Simulation summary

Sc4CNSe2 in P2/m by PET-OMAD-S (machine-learned potential) -> volume of the unit cell 122.9 Å³, number of formula units Z 1, volume per atom 15.36 Å³
PuSi3 in P4/mmm by DFT (r2SCAN) -> unit cell volume (4 atoms) 65.10 Å³, volume per atom 16.27 Å³
Zn2Fe2OTe3 in P-4m2 by DFT (r2SCAN) -> unit cell volume (8 atoms) 183.2 Å³
LaOs2Cd2C in P4/mmm by DFT-PBEsol -> volume of the conventional unit cell 106.2 Å³, number of formula units Z 1, volume per atom 17.71 Å³
ordered PtS0.5Se0.5Te in R3m by r2SCAN+rVV10 -> cell volume (hexagonal axes) 408.9 Å³, number of atoms in the cell 18, volume per atom 22.72 Å³
Tl4PbTe3 in I4/mcm by PET-MAD-S 1.6 (machine-learned potential) -> cell volume (32 atoms) 1069 Å³
tetragonal SnTiO3 in P4mm by MACE-MPA-0 (machine-learned potential) (remark: doubtful: it relaxed to a cell whose proportions differ from the given one's by over 8%) -> unit cell volume 73.50 Å³, number of formula units Z 1
β-brass (CuZn) by DFT (r2SCAN) -> conventional cell volume 24.86 Å³, number of formula units Z 1
Mn2FePt2CoAl2 in P-4m2 by DFT-PBEsol -> conventional cell volume (8 atoms) 102.3 Å³
SnSc2Se2Te2 in Imm2 by PET-MAD-S 1.6 (machine-learned potential) -> volume of the conventional unit cell 396.8 Å³, number of atoms in the cell 14
VCu3Zn2 in P4/mmm by MACE-MPA-0 (machine-learned potential) -> cell volume V (6 atoms) 77.00 Å³, volume per atom 12.83 Å³
Rb2VBr4I2 in C2/m by PET-OMat-S (machine-learned potential) -> unit-cell volume (18 atoms) 675.7 Å³, volume per atom 37.54 Å³
SbAsS3 in Pnma by HSE06+D3 -> volume of the unit cell 431.4 Å³, number of atoms in the cell 20
MgSn2Bi2 in R-3m by OFR2 -> unit cell volume (hexagonal axes, Z = 3) 436.9 Å³
Ra2BaTe3 in P-3m1 by hybrid DFT (HSE06) -> conventional cell volume 276.8 Å³, number of atoms in the cell 6
InSeF in P63mc by DFT-PBEsol -> unit-cell volume (6 atoms) 112.9 Å³, volume per atom 18.82 Å³
W in Pm-3n by PET-OMAD-S (machine-learned potential) -> unit cell volume (8 atoms) 127.5 Å³
Sn2Sb2Te3S2 in Cm by DFT (LDA) -> unit cell volume 525.6 Å³, number of formula units Z 2
Cu3TeS3Br in R3m by r2SCAN+rVV10 -> unit cell volume (hexagonal axes) 485.8 Å³, number of formula units Z 3, volume per atom 20.24 Å³
SnSi4C5 in Imm2 by DFT-PBE -> unit-cell volume 230.8 Å³, number of formula units Z 2
NbPb2CGe2 in I-4m2 by hybrid DFT (HSE06) -> unit cell volume (Z = 2) 280.0 Å³
Ba2NiAs2 in I4/mmm by DFT-PBEsol -> unit cell volume (Z = 2) 319.7 Å³, volume per atom 31.97 Å³
YMg3AsP2 in P21/m by r2SCAN+rVV10 -> unit-cell volume (70 atoms) 1460 Å³
ZrTiCu in I4mm by DFT (r2SCAN) -> cell volume (6 atoms) 103.3 Å³